Task: estimate the r2SCAN+rVV10 result for NaU2Se6 (sodium uranium selenide) (Immm).
Answer: plasma energy 3.61 eV, rms Fermi velocity ⟨v_F²⟩^(1/2) 10.4 ×10⁵ m/s, interconnect figure of merit ρλ 39.9 ×10⁻¹⁶ Ω m², plasma frequency along the direction where it is lowest 0.07 eV, plasma frequency along the direction where it is highest 6.25 eV and ρλ along the most favorable axis 13.3 ×10⁻¹⁶ Ω m²

Q: What does MN15 give for In3GaP2Sb2 (C2) (+1% biaxial strain in the (100) plane)?
A: The computed lowest direct band-gap energy E_dir is 1.635 eV.

Task: estimate the PBEsol+DMFT at 600 K with a fixed double counting result for the Ti-W-Fe compound Ti2W13Fe (R-3m) (double counting: fixed, bands: pbesol, kelvin: 600).
Answer: magnetic-ion contribution to the states at the poorer edge of the DMFT gap (0 if there is no gap or a wide band sets it) 0.00 %

Task: estimate the r2SCAN result for Y3CuAu3 (Imm2).
Answer: average Bader volume of Y 16.1 Å³, average Bader volume of Cu 18.4 Å³ and average Bader volume of Au 30.1 Å³

Q: What does r2SCAN give for CaRh2Ge (calcium rhodium germanide) (P63/mmc)?
A: The Fermi-level DOS projected onto Ca 3d orbitals (per eV per Ca atom) is 0.21, the Fermi-level DOS projected onto Rh 4d orbitals (per eV per Rh atom) is 0.57, the Fermi-level DOS projected onto Ge 4s orbitals (per eV per Ge atom) is 0.044 and the Fermi-level DOS projected onto Ge 4p orbitals (per eV per Ge atom) is 0.44.

Q: What does r2SCAN give for Ca2Ag3RuO6 (calcium silver ruthenium oxide) (C2/m)?
A: The vibrational contribution to the free energy at 50 K is 55 meV/atom, the vibrational contribution to the free energy at 100 K is 52 meV/atom, the vibrational contribution to the free energy at 200 K is 38 meV/atom, the vibrational contribution to the free energy at 298 K is 17 meV/atom, the vibrational contribution to the free energy at 600 K is -88 meV/atom and the vibrational contribution to the free energy at 1000 K is -284 meV/atom.

Task: estimate the rSCAN result for RaAgSCl (P4/nmm).
Answer: computed E_gap 1.8 eV

Q: What does r2SCAN+rVV10 give for tetragonal Sr2Nb5O9(001) grown on tetragonal TaO2(110), fit 3?
A: The interfacial work of separation is 1.28 J/m2, the d_min (film–substrate) is 2.47 angstrom and the contact potential is -1.51 eV.

Task: estimate the r2SCAN result for Sr7Sc2Ti4V2Sb2O17 (I4/mmm).
Answer: magnetization M 0.0 Bohr magnetons per atom

Q: What does r2SCAN+rVV10 and r2SCAN give for Hg2GeSe4 (I-4)?
A: The maximum longitudinal piezoelectric modulus e is 0.42 C m⁻², the piezoelectric coefficient d33 maximized over crystal orientation is 9.3 pC/N, the largest shear piezoelectric strain coefficient is 17.9 pC/N, the magnitude of the hydrostatic piezoelectric coefficient dh is 0.0 pC/N, the maximum longitudinal piezoelectric voltage coefficient is 59.2 mV m/N and the (k_t²)_max is 1.6 %.

Task: estimate the r2SCAN with spin–orbit coupling result for IrAsSe (Pca21).
Answer: undoped electrical conductivity over relaxation time along the a axis at 900 K 0.0018 ×10¹⁸ per Ω m s, undoped electrical conductivity over relaxation time along the b axis at 900 K 0.0016 ×10¹⁸ per Ω m s and σcc/τ at zero doping and T = 900 K 0.0019 ×10¹⁸ per Ω m s

Task: estimate the r2SCAN+rVV10 result for recoil-free γ-ray resonance absorption by antimony-121 in Fr2Sb3 (francium antimonide) (Fmmm).
Answer: ⟨δ⟩ relative to InSb -1.01 mm/s

Q: What does r2SCAN give for Bi3ScO7 (bismuth scandium oxide) (C2221)?
A: The magnetization M is 0.0 Bohr magnetons per atom.

Q: What does PBEsol give for the Co-Ni compound Co5Ni4 (I4/mmm)?
A: The density ρ is 9.423 g cm⁻³, the mean nearest-neighbour (NN) spacing is 2.430 angstrom, the a-axis lattice constant is 7.331 angstrom, the c is 3.472 angstrom and the mean distance d_avg of the 12 nearest atoms from the Co site is 2.445 angstrom.

Task: estimate the r2SCAN with HSE06 band edges result for interstitial O in CaWO4 (I41/a) (in the growth that favours it most) (remark: further charges may be stable).
Answer: E_form at the VBM (q = +1) 1.62 eV, E_form at the VBM (q = 0) 2.74 eV, E_form at the VBM (q = -1) 5.47 eV and E_form at the VBM (q = -2) 8.68 eV

Task: estimate the r2SCAN with spin–orbit coupling result for valence-band holes in Ge2P2S6 (Pc).
Answer: absolute Seebeck coefficient S(T = 900 K) at doping level N = 1e+18 cm⁻³ 747 μV K⁻¹, absolute Seebeck coefficient S(T = 900 K) at doping level N = 1e+19 cm⁻³ 549 μV K⁻¹, absolute Seebeck coefficient S(T = 900 K) at doping level N = 1e+20 cm⁻³ 352 μV K⁻¹ and absolute Seebeck coefficient S(T = 900 K) at doping level N = 1e+21 cm⁻³ 159 μV K⁻¹

Task: estimate the HLE16 result for Ba2Au4Sn2SeS5Te2 (P1) (remark: doubtful).
Answer: conduction-band effective mass 0.92 mₑ

Q: What does r2SCAN+rVV10 give for β′-TaRu(101) grown on cubic BaZrO3(100) (remark: this method failed a lab check: work of separation)?
A: The interfacial work of separation is 2.44 J/m2.

Q: What does r2SCAN with HSE06 band edges give for the point defect Sn_Bi in monoclinic perovskite BiScO3?
A: The E_ZPL (hole capture, initial charge -1) is 2.01 eV, the Franck–Condon shift for hole capture at charge -1 is 1.04 eV, the mean phonon energy of the q → q + 1 hole-capture transition with q = -1 is 40 meV, the lower bound to the Huang-Rhys S factor for hole capture at a centre in charge state -1 is 26.3, the classical hole capture barrier from the configuration coordinate diagram (initial charge -1) is 0.22 eV and the photoluminescence peak energy for radiative recombination of a valence-band hole with the defect in charge state -1 is 0.97 eV.

Q: What does SevenNet-0 (machine-learned potential) give for the Au-Ag-Al compound Au2AgAl (Immm)?
A: The lowest optical-branch frequency at the BZ center (negative for an imaginary mode) is 71.76 cm^-1.

Task: estimate the r2SCAN result for PbCd2Se3 (lead cadmium selenide) (P3m1).
Answer: density ρ 5.775 g cm⁻³, mean nearest-neighbour (NN) spacing 2.702 angstrom, a-axis lattice constant 4.367 angstrom, c 23.29 angstrom and mean distance d_avg of the 4 nearest atoms from the Pb site 2.960 angstrom

Q: What does r2SCAN give for ZnO (zinc oxide) (P3m1) (at a temperature of 300 K)?
A: The frequency at which the normalised accumulated lattice thermal conductivity reaches 50% is 69 cm^-1 and the frequency at which the normalised accumulated lattice thermal conductivity reaches 90% is 165 cm^-1.

Task: estimate the r2SCAN+U result for Sn5W8O22 (P63/m).
Answer: density ρ 8.30 g cm⁻³ and energy above the convex hull of competing phases 27 meV/atom

Q: What does r2SCAN give for Hf2ZrNiPd3As4 (Pm)?
A: The compression modulus is 137 GPa.